Crystal  Symmetry  Theory  Cell volume [Å³]  Number of formula units Z
monoclinic Pa₂IBr₈  C2/m  r²SCAN+rVV10  892.5  2